Calculated properties

Formula, Symmetry, Functional, "C_v (r2SCAN, harmonic, T = 298 K) [J/(mol K)]"
Mn2ZnN, Cmcm, "r²SCAN, harmonic, at constant volume", 85.6